Within r2SCAN+rVV10, MgSbO2F [P21/m] (under uniaxial strain of +1% in the [001] direction) is found to have a lattice constant a of 4.667 Å, a lattice parameter b of 3.872 Å, a length of lattice vector c of 7.261 Å, a volumetric mass density of 4.990 g/cm^3, a mean nearest-neighbour distance of 1.966 Å and a shortest Mg nearest-neighbour distance of 1.883 Å.
Within rVV10, PbMg2 [Fm-3m] is found to have a lattice constant a of 6.952 Å. In experiments on it, a = 6.82 Å (fluorite type (C1)).
Ni2CoTa [P4/mmm] was studied in r²SCAN, where its lattice constant a equals 3.565 Å, its length of lattice vector c equals 3.734 Å, its volumetric mass density equals 12.50 g/cm^3 and its mean nearest-neighbour distance equals 2.521 Å.
Within r²SCAN, CrTa4NbSi6 [P2/m] (remark: doubtful: two programs disagree under PBEsol) is found to have a lattice constant a of 6.204 Å and a lattice parameter β (conventional cell) of 90.70 degrees.
Within HSE06, In2Sc2Y3N7 [I4/mmm] is found to have a lattice constant a of 3.350 Å, a length of lattice vector c of 32.75 Å, a volumetric mass density of 6.184 g/cm^3 and a mean nearest-neighbour distance of 2.267 Å.
In6Ti5 [Immm] was studied in r²SCAN, where its lattice constant a equals 4.550 Å, its lattice parameter b equals 7.219 Å and its length of lattice vector c equals 13.31 Å.
Nb2Ni3Co [R-3m] was studied in GGA-PBEsol, where its lattice constant a equals 4.712 Å, its length of lattice vector c equals 11.66 Å, its volumetric mass density equals 9.350 g/cm^3, its mean nearest-neighbour distance equals 2.494 Å, its shortest Co nearest-neighbour distance equals 2.372 Å and its maximum distance from Co to its first-shell neighbors equals 2.372 Å.
Mn3FePd4 [P2/m] (-1% biaxial strain in the (001) plane) was studied in GGA-PBEsol, where its lattice constant a equals 4.454 Å, its lattice parameter b equals 2.816 Å, its length of lattice vector c equals 9.043 Å, its volumetric mass density equals 9.669 g/cm^3, its mean nearest-neighbour distance equals 2.628 Å and its shortest Pd nearest-neighbour distance equals 2.622 Å.